r2SCAN shifted to the HSE06 gap gives HgPdF5 (space group C2/c) a zero-frequency electronic refractive index of 2.06, a high-frequency dielectric constant of 4.25, a refractive index n (λ = 589 nm) of 2.35, a zero-frequency electronic birefringence Δn(0) of 0.497, a birefringence at 589 nm of 0.984 and a direct absorption edge (α = 1 μm⁻¹) of 2.39 eV.
r2SCAN+rVV10 shifted to the HSE06 gap predicts that (AsCl3)3(Cl2) (space group Cm) has a zero-frequency electronic refractive index of 1.77, a high-frequency dielectric constant of 3.12, a refractive index n (λ = 589 nm) of 1.80, a zero-frequency electronic birefringence Δn(0) of 0.167, a birefringence at 589 nm of 0.184 and an Abbe number Vd of 28.
r2SCAN+U shifted to the HSE06 gap gives KIn₂WF₈ (space group C2/m) a zero-frequency electronic refractive index of 2.44, a high-frequency dielectric constant of 5.96, a zero-frequency electronic birefringence Δn(0) of 1.762 and a birefringence at 589 nm of 1.603.
r2SCAN+rVV10 shifted to the HSE06 gap predicts that C₄H₆N₄O₂ (space group Cmcm) has a zero-frequency electronic refractive index of 1.65, a high-frequency dielectric constant of 2.72, a refractive index n (λ = 589 nm) of 1.67, a zero-frequency electronic birefringence Δn(0) of 0.183, a birefringence at 589 nm of 0.192 and an Abbe number Vd of 55.